## VSbSe₃ (Pnma)
r2SCAN+rVV10 results
convex hull distance ΔE_hull: 0.0 meV/atom
cohesive energy Ec: 3.83 eV per atom
mass per unit volume: 5.72 g/cm^3
ΔEf with SOC: -0.654 eV per atom

## Zn₂MgSr₂ (C2/c)
DFT-r2SCAN results
colour parameter L*: 89
CIELAB a*: -3
colour coordinate b*: 11
C*: 11

## TiScSb (P4/nmm)
DFT-r2SCAN results
N_3d(EF) of Sc in states/(eV·Sc atom): 0.99
N_3d(EF) of Ti in states/(eV·Ti atom): 0.98
N_5s(EF) of Sb in states/(eV·Sb atom): 0.005
N_5p(EF) of Sb in states/(eV·Sb atom): 0.042

## SnZr (Cmcm)
DFT-HSE06 results
remark: doubtful
mean carrier speed at the Fermi energy: 4.095 10⁵ m/s

## In2GaN2As (P3m1)
DFT-HSE06 results
lowest q = 0 optical phonon frequency ν_opt (minus sign if imaginary): 60.35 cm⁻¹

## orthorhombic GaLiS₂
DFT-r2SCAN results
average on-site IFC (Li): 49 N/m
average on-site IFC (Ga): 189 N/m
average on-site IFC (S): 144 N/m

## Al₅ZrY₄ (P4/mmm)
DFT-r2SCAN results
remark: metallic, and in good metals electrons carry most of the heat
Pugh's ratio B/G: 2.46
longitudinal elastic wave velocity (vl): 5.05 km/s
sound velocity vT (shear mode): 2.60 km/s
Debye sound velocity vD: 2.91 km/s
θ_Debye: 306 K
lower limit of lattice thermal conductivity: 0.71 W m⁻¹ K⁻¹

## TaLi₅O₅ (C2/m), nitrogen substituting for oxygen, site 2d at 0 0.5 0.5
r2SCAN with HSE06 band edges results
zero-phonon line (ZPL) for electron capture at q = 0: 3.57 eV
dFC (electron capture, initial charge state 0): 1.36 eV
average phonon energy ⟨ħω⟩ for electron trapping at a defect of charge 0: 65 meV
Huang–Rhys factor S (lower bound, electron capture, q = 0): 21.1
classical barrier for nonradiative electron capture in the 0 charge state: 0.89 eV
free-to-bound emission peak (radiative electron capture, initial q = 0): 2.21 eV